Computed values

vdW-DF3-opt1 gives KHgBiF6 in P-6 a unit-cell volume of 126.0 Å³ and a number of atoms in the cell of 9.
r²SCAN+rVV10 predicts that Ba₂MgBi₃ in No. 62 has a unit-cell volume (Z = 4) of 878.6 Å³.
GGA-PBEsol gives Au₂Ni₂SnSb in No. 107 a unit-cell volume of 206.3 Å³ and a number of formula units Z of 2.
MACE-MPA-0+D3(BJ) (machine-learned potential) predicts that Ba3SiSe in Imma has a unit-cell volume of 837.4 Å³ and a number of atoms in the cell of 20.